Simulation summary

Ag₃OsBr₆Cl₂ (C2/m), Os-189 Mossbauer data; r2SCAN+rVV10; isomer shift against a source of ¹⁸⁹Ir (Os): 0.77 mm/s
Ta₆VOs (I4/mmm), Os-189 Mossbauer data; r2SCAN; isomer shift against a source of ¹⁸⁹Ir (Os): -1.27 mm/s